Formula & Symmetry & Theory & Result \\
\hline
Ru2Pt & I4/mmm & DFT (r2SCAN) & unit cell volume 84.65 Å³; number of formula units Z 2; volume per atom 14.11 Å³ \\
HgCdTe2 & R3m & Stillinger-Weber (force field) & unit cell volume (hexagonal axes) 406.0 Å³; number of atoms in the cell 12 \\
HfZrS4 & P-4m2 & DFT-PBE & unit cell volume 123.8 Å³; number of formula units Z 1 \\
Ga$_{5}$Ti$_{3}$ & Pmmm & vdW-DF3-opt1 & unit cell volume 121.9 Å³; number of atoms in the cell 8 \\
NiRu$_{4}$Ge$_{5}$ & C2/m & SevenNet-l3i5 (machine-learned potential) & unit cell volume (20 atoms) 275.7 Å³; volume per atom 13.78 Å³ \\
ordered Nb$_{2}$Te$_{0.5}$Se$_{0.5}$ & Imma & r²SCAN+D3(BJ)-ATM & unit cell volume 498.9 Å³; number of atoms in the cell 24; volume per atom 20.79 Å³ \\
Zn$_{3}$Mg$_{3}$Se$_{2}$Te$_{4}$ & P3m1 & MACE-MPA-0 (machine-learned potential) & unit cell volume 357.1 Å³; number of atoms in the cell 12 \\
Al$_{2}$Sr$_{3}$O$_{6}$ & I4/mmm & vdW-DF-cx & unit cell volume 285.4 Å³; number of atoms in the cell 22 \\